formula  symmetry  method  result
B2NP  R3m  MACE-MPA-0 (machine-learned potential)  unit cell volume (hexagonal axes, Z = 3) 107.9 Å³; volume per atom 8.990 Å³
AgCrF7  P21/m  r2SCAN+U+rVV10  volume of the unit cell 250.9 Å³; number of atoms in the cell 18; volume per atom 13.94 Å³
CrIr4Ru  Amm2  r²SCAN  cell volume (12 atoms) 164.3 Å³
Co3Al9Si  P63/mmc  r²SCAN  cell volume V (26 atoms) 349.4 Å³
LiMg2HgF6  R-3  r²SCAN  unit cell volume (hexagonal axes, 60 atoms) 828.6 Å³
LuTaRu2  Fm-3m  GGA-PBE  unit cell volume 271.7 Å³; number of atoms in the cell 16
CsAgPbF6  P312  r2SCAN+SOC  volume of the unit cell (Z = 1) 202.6 Å³
CsNaCd2Sb2  P-3m1  PET-MAD-S 1.6 (machine-learned potential)  unit cell volume 195.8 Å³; number of atoms in the cell 6; volume per atom 32.64 Å³